Calculated properties

- Rh2Ru (space group P-3m1), (11-20) surface plane, 6.7 Å thick film: HSE06 (remark: doubtful: it includes the strain energy of another functional's geometry) surface energy 2.7 J/m²
- GaFe8Nb3 (space group R3m): r2SCAN mean Bader charge (Nb) 0.92 e, mean Bader charge (Fe) -0.34 e, mean Bader charge (Ga) -0.04 e
- W15OsSc16N48 (space group P1): r2SCAN density 7.78 g/cm³, cohesive energy 6.33 eV/atom
- CrV2MoO6 (space group R3), at 600 K: r2SCAN+U cubic forces at classical thermal displacements percent of harmonic 21, four phonon percent of heat carrying phonons scattering 4, tunnelling percent of conductivity 5
- PtCaBaO3 (space group C2/m): r2SCAN shifted to the HSE06 gap calculated onset above band gap 0.59 eV, onset of direct absorption at 10 per μm 3.35 eV, direct absorption at 589 nm 0.00 per μm, efficiency of an ideal solar cell 0.5 μm thick by direct absorption 10.9 %
- Co3NP (space group Cmcm): PBEsol density 7.894 g/cm³, mean distance to the nearest neighbour 1.961 Å, lattice constant a 2.802 Å, lattice constant b 9.833 Å, lattice constant c 6.773 Å, mean distance from the Co site to its 2 nearest neighbours 1.922 Å
- BeLiN (space group P21/c), p-type carriers: HSE06+SOC highest power factor over relaxation time (300 K) 12 ×10¹⁰ W/(m K² s), highest power factor over relaxation time (600 K) 27 ×10¹⁰ W/(m K² s), highest power factor over relaxation time (900 K) 42 ×10¹⁰ W/(m K² s)
- Pt4MgSr2As3 (space group P-4m2): r2SCAN wavelength (dip in reflectance) 410 nm, reflectance (dip in reflectance) 32 %
- Al4Sr10Si6O (space group Immm): r2SCAN elastic constant (C44) 30.2 GPa, elastic constant (C55) 29.8 GPa, elastic constant (C66) 32.8 GPa
- NiPS3 (space group C2/m), absolute temperature 300 K: r2SCAN+rVV10 median free path (heat carriers) 59 nm, median speed (heat carriers) 3.6 km/s, median lifetime (heat carriers) 16 ps
- Ru2BaSb2 (space group I4/mmm): r2SCAN+rVV10 nearest neighbours (Ru–Sb) 2.58 Å, nearest neighbours (Ba–Sb) 3.60 Å
- Sb2Te3 (space group P-3m1): r2SCAN+rVV10 mean Bader basin volume (Sb) 25.5 Å³, mean Bader basin volume (Te) 38.6 Å³
- WBaO4 (space group Cmcm), conduction-band electrons: HSE06+SOC highest power factor over relaxation time (with a coefficient of at least 100 microvolt per K, 300 K) 3.5 ×10¹⁰ W/(m K² s)
- SrGeN2 (space group C2/c), at 600 K: r2SCAN median free path (heat carriers) 4.0 nm, median speed (heat carriers) 2.5 km/s, median lifetime (heat carriers) 1.7 ps
- Si0.533N0.467:H glass (25 at.% H, 2.355 g/cc): r2SCAN+rVV10 (remark: a learned potential made the glass; this method failed its lab check; its conductivities tend to be low) Allen-Feldman thermal conductivity at 300 K 0.853 W/(m K), thermal diffusivity at 300 K 0.457 mm²/s
- SrCa2As2 (space group P-3m1): HSE06 calculated smallest direct gap 2.407 eV
- RuSi4P4 (space group P1): AFQMC on the volume (with the RPA's size correction) bulk modulus by AFQMC 135.2 GPa, volume by AFQMC 16.66 Å³ per atom, correction by AFQMC to the volume -0.4 %
- Pb2Rb3Br2Cl5 (space group I4/mmm): r2SCAN+rVV10 electron mass (in the ab plane) 0.28 m_e, electron mass (along c) 7.5 m_e
- BaNb2O6 (space group Pbam), (100) surface, 12.1 Å film: r2SCAN surface energy 0.8 J/m²
- CdTe (110)/Sr4As2O (001) stack, fit 2: r2SCAN+rVV10 work of separation 0.651 J/m², shortest distance across 2.62 Å, interface dipole 1.59 eV
- ordered GeTe0.25Se0.75 (space group Pmn21), (010) surface plane, terminated by 2 Ge, with 2 Se beneath, from the bulk band edges: r2SCAN+rVV10 surface ionization energy 4.5 eV
- ScAl3 (100)/ZnF2 (100) stack, fit 2: r2SCAN+rVV10 shortest distance across 1.72 Å, interface dipole -0.878 eV
- InGeSe (space group R-3m), Se vacancy: r2SCAN+rVV10 with HSE06 band edges unpaired electrons (charge 0) 0.00, unpaired electrons (charge -1) 1
- Ti3GeO8 (space group C222): r2SCAN volume 11 Å³ per atom